We ran r2SCAN meta-GGA on Sr2AgGa (P4/mmm) and found that its Sr 4d PDOS at EF (states/eV/Sr atom) is 0.65, its Ag 4d PDOS at EF (states/eV/Ag atom) is 0.034, its Ga 4s PDOS at EF (states/eV/Ga atom) is 0.029 and its Ga 4p PDOS at EF (states/eV/Ga atom) is 0.93.